{"formula": "Ni3Zn2B", "sg": "C2/m", "xc": "DFT (r2SCAN)", "states at the Fermi level per eV per atom of its element (Ni 3d)": 0.52, "states at the Fermi level per eV per atom of its element (Zn 3d)": 0.009, "states at the Fermi level per eV per atom of its element (B 2p)": 0.25}
{"formula": "Pd2SnTe", "sg": "P-6m2, no. 187", "xc": "DFT (r2SCAN)", "states at the Fermi level per eV per atom of its element (Pd 4d)": 0.21, "states at the Fermi level per eV per atom of its element (Sn 5s)": 0.11, "states at the Fermi level per eV per atom of its element (Sn 5p)": 0.22, "states at the Fermi level per eV per atom of its element (Te 5s)": 0.042, "states at the Fermi level per eV per atom of its element (Te 5p)": 0.50}
{"formula": "Ca3PtZn8", "sg": "R-3m", "xc": "DFT (r2SCAN)", "states at the Fermi level per eV per atom of its element (Ca 3d)": 0.56, "states at the Fermi level per eV per atom of its element (Pt 5d)": 0.20, "states at the Fermi level per eV per atom of its element (Zn 3d)": 0.008}
{"formula": "SrMg6Si2", "sg": "P4/mmm, no. 123", "xc": "DFT (r2SCAN)", "states at the Fermi level per eV per atom of its element (Sr 4d)": 0.34, "states at the Fermi level per eV per atom of its element (Si 3p)": 0.31}
{"formula": "ScNi3", "sg": "P63/mmc, no. 194", "xc": "DFT (r2SCAN)", "states at the Fermi level per eV per atom of its element (Sc 3d)": 0.34, "states at the Fermi level per eV per atom of its element (Ni 3d)": 0.82}
{"formula": "YZr5", "sg": "P-62m, no. 189", "xc": "DFT (r2SCAN)", "states at the Fermi level per eV per atom of its element (Y 4d)": 0.35, "states at the Fermi level per eV per atom of its element (Zr 4d)": 0.67}
{"formula": "Ag3Au3Sn2", "sg": "C2/m", "xc": "DFT (r2SCAN)", "states at the Fermi level per eV per atom of its element (Ag 4d)": 0.040, "states at the Fermi level per eV per atom of its element (Au 5d)": 0.076, "states at the Fermi level per eV per atom of its element (Sn 5s)": 0.082, "states at the Fermi level per eV per atom of its element (Sn 5p)": 0.43}
{"formula": "LaMgPt2Al", "sg": "I-4m2, no. 119", "xc": "DFT (r2SCAN)", "states at the Fermi level per eV per atom of its element (La 5d)": 0.77, "states at the Fermi level per eV per atom of its element (La 4f)": 0.11, "states at the Fermi level per eV per atom of its element (Pt 5d)": 0.20, "states at the Fermi level per eV per atom of its element (Al 3p)": 0.58}
{"formula": "Nb6CrGa2", "sg": "P-62m", "xc": "DFT (r2SCAN)", "states at the Fermi level per eV per atom of its element (Nb 4d)": 0.86, "states at the Fermi level per eV per atom of its element (Cr 3d)": 1.26, "states at the Fermi level per eV per atom of its element (Ga 4s)": 0.016, "states at the Fermi level per eV per atom of its element (Ga 4p)": 0.21}
{"formula": "Y4GeBi2Se", "sg": "P2/m", "xc": "r2SCAN+rVV10", "states at the Fermi level per eV per atom of its element (Y 4d)": 0.17, "states at the Fermi level per eV per atom of its element (Ge 4s)": 0.001, "states at the Fermi level per eV per atom of its element (Ge 4p)": 0.16, "states at the Fermi level per eV per atom of its element (Bi 6s)": 0.001, "states at the Fermi level per eV per atom of its element (Bi 6p)": 0.13, "states at the Fermi level per eV per atom of its element (Se 4p)": 0.027}
{"formula": "BaSr2CaIn4", "sg": "R-3m", "xc": "DFT (r2SCAN)", "states at the Fermi level per eV per atom of its element (Ba 5d)": 0.44, "states at the Fermi level per eV per atom of its element (Sr 4d)": 0.38, "states at the Fermi level per eV per atom of its element (Ca 3d)": 0.26, "states at the Fermi level per eV per atom of its element (In 5s)": 0.045, "states at the Fermi level per eV per atom of its element (In 5p)": 0.55}
{"formula": "LiRh2Ge", "sg": "Fm-3m, no. 225", "xc": "DFT (r2SCAN)", "states at the Fermi level per eV per atom of its element (Rh 4d)": 0.36, "states at the Fermi level per eV per atom of its element (Ge 4s)": 0.028, "states at the Fermi level per eV per atom of its element (Ge 4p)": 0.15}
{"formula": "Mg2ZrPd3", "sg": "P4/mmm, no. 123", "xc": "DFT (r2SCAN)", "states at the Fermi level per eV per atom of its element (Zr 4d)": 1.09, "states at the Fermi level per eV per atom of its element (Pd 4d)": 0.19}
{"formula": "Ni5CrO4(BO3)2", "sg": "Pmc21, no. 26", "xc": "r2SCAN+U", "states at the Fermi level per eV per atom of its element (Ni 3d)": 0.038, "states at the Fermi level per eV per atom of its element (Cr 3d)": 0.027, "states at the Fermi level per eV per atom of its element (B 2p)": 0.001, "states at the Fermi level per eV per atom of its element (O 2p)": 0.036}
{"formula": "Ta4Ru5In", "sg": "P4/mmm, no. 123", "xc": "DFT (r2SCAN)", "states at the Fermi level per eV per atom of its element (Ta 5d)": 0.88, "states at the Fermi level per eV per atom of its element (Ru 4d)": 0.69, "states at the Fermi level per eV per atom of its element (In 5s)": 0.043, "states at the Fermi level per eV per atom of its element (In 5p)": 0.069}
{"formula": "Mn2Pt3Cu3", "sg": "Pmmm, no. 47", "xc": "DFT (r2SCAN)", "states at the Fermi level per eV per atom of its element (Mn 3d)": 0.16, "states at the Fermi level per eV per atom of its element (Pt 5d)": 0.21, "states at the Fermi level per eV per atom of its element (Cu 3d)": 0.072}
{"formula": "YTa2Al4", "sg": "I4/mmm, no. 139", "xc": "DFT (r2SCAN)", "states at the Fermi level per eV per atom of its element (Y 4d)": 0.47, "states at the Fermi level per eV per atom of its element (Ta 5d)": 0.75, "states at the Fermi level per eV per atom of its element (Al 3p)": 0.13}
{"formula": "Y2Ru2Zn", "sg": "Immm, no. 71", "xc": "DFT (r2SCAN)", "states at the Fermi level per eV per atom of its element (Y 4d)": 0.48, "states at the Fermi level per eV per atom of its element (Ru 4d)": 0.84, "states at the Fermi level per eV per atom of its element (Zn 3d)": 0.020}
{"formula": "Zr3Sb5", "sg": "P-4n2, no. 118", "xc": "DFT (r2SCAN)", "states at the Fermi level per eV per atom of its element (Zr 4d)": 0.65, "states at the Fermi level per eV per atom of its element (Sb 5s)": 0.017, "states at the Fermi level per eV per atom of its element (Sb 5p)": 0.19}
{"formula": "TaRhSi", "sg": "Pnma, no. 62", "xc": "DFT (r2SCAN)", "states at the Fermi level per eV per atom of its element (Ta 5d)": 0.25, "states at the Fermi level per eV per atom of its element (Rh 4d)": 0.19, "states at the Fermi level per eV per atom of its element (Si 3p)": 0.042}
{"formula": "La5Ir19P12", "sg": "P-62m", "xc": "DFT (r2SCAN)", "states at the Fermi level per eV per atom of its element (La 5d)": 0.36, "states at the Fermi level per eV per atom of its element (La 4f)": 0.047, "states at the Fermi level per eV per atom of its element (Ir 5d)": 0.49, "states at the Fermi level per eV per atom of its element (P 3p)": 0.14}
{"formula": "CrPuS3", "sg": "Pnma, no. 62", "xc": "DFT (r2SCAN)", "states at the Fermi level per eV per atom of its element (Cr 3d)": 0.009, "states at the Fermi level per eV per atom of its element (Pu 6d)": 0.022, "states at the Fermi level per eV per atom of its element (Pu 5f)": 0.31, "states at the Fermi level per eV per atom of its element (S 3p)": 0.014}
{"formula": "La2NiHfS5", "sg": "Cmc21, no. 36", "xc": "DFT (r2SCAN)", "states at the Fermi level per eV per atom of its element (La 5d)": 0.022, "states at the Fermi level per eV per atom of its element (La 4f)": 0.013, "states at the Fermi level per eV per atom of its element (Ni 3d)": 0.27, "states at the Fermi level per eV per atom of its element (Hf 5d)": 0.080, "states at the Fermi level per eV per atom of its element (S 3p)": 0.026}
{"formula": "Au2CuAl", "sg": "I-4m2, no. 119", "xc": "DFT (r2SCAN)", "states at the Fermi level per eV per atom of its element (Au 5d)": 0.061, "states at the Fermi level per eV per atom of its element (Cu 3d)": 0.092, "states at the Fermi level per eV per atom of its element (Al 3p)": 0.34}